First-principles data

| crystal | space group | functional | distance to the next valence band [eV] |
|---|---|---|---|
| CrN4NdY | P2_1/m | DFT (r2SCAN) | 0.40 |
| C14H10F6N6 | C2/c | r²SCAN+rVV10 | 0.10 |
| Zn3TeO6 (trizinc tellurate) | R3 | DFT (r2SCAN) | 0.00 |
| C8H20AlNO | P-1 | r²SCAN+rVV10 | 0.01 |
| C10H9N3O2 | P2_1 | r²SCAN+rVV10 | 0.00 |
| Br2Cl2Cs2Pd | Cmmm | r²SCAN+rVV10 | 0.09 |
| CuRbS4W | P2_1/m | r²SCAN+rVV10 | 0.06 |
| CaCl3H | P2_1/c | r²SCAN+rVV10 | 0.03 |
| La2O6W | P2_12_12_1 | DFT (r2SCAN) | 0.00 |
| F2NaO2Sb | P2_1/c | DFT (r2SCAN) | 0.00 |
| C8H24AlGe2P | P-1 | r²SCAN+rVV10 | 0.36 |
| beta-trilithium tantalate | - | DFT (r2SCAN) | 0.00 |
| SrMg3Cl8 | R-3m | r²SCAN+rVV10 | 0.00 |
| Sr2AgP | R-3m | r²SCAN+rVV10 | 0.00 |
| Cs5NpS6 | C2/m | r²SCAN+rVV10 | 0.00 |
| PbS6Sn2U | R3 | r²SCAN+rVV10 | 0.12 |
| C13H18N2O4S | P-1 | r²SCAN+rVV10 | 0.00 |
| FRhS | P3m1 | r²SCAN+rVV10 | 1.86 |
| C14H12O6S3 | C2/c | r²SCAN+rVV10 | 0.51 |
| NdGaGe2O7 | P21/c | DFT (r2SCAN) | 0.00 |
| F6Ge2Sr | C2/c | DFT (r2SCAN) | 0.03 |
| C10H4S4 | C2221 | r²SCAN+rVV10 | 0.00 |
| KLaCdCl6 | P-31c | r²SCAN+rVV10 | 0.00 |
| C16H9N3O2 | Cc | r²SCAN+rVV10 | 0.00 |
| Pm2TbHoN4 | P2/m | DFT (r2SCAN) | 0.00 |
| Cd2Cl7Cs2Rb | I4/mmm | r²SCAN+rVV10 | 0.00 |
| orthorhombic silver aluminium oxide | - | DFT (r2SCAN) | 0.00 |
| Tl2Pb2US6 | C2/m | r²SCAN+rVV10 | 0.05 |
| BF4H3S | P-1 | r²SCAN+rVV10 | 0.01 |
| AgBaFS | P4/nmm | DFT (r2SCAN) | 0.00 |
| monoclinic strontium zinc tungstate | - | DFT (r2SCAN) | 0.00 |
| BaNaNbSe4 | P2_1/m | r²SCAN+rVV10 | 0.05 |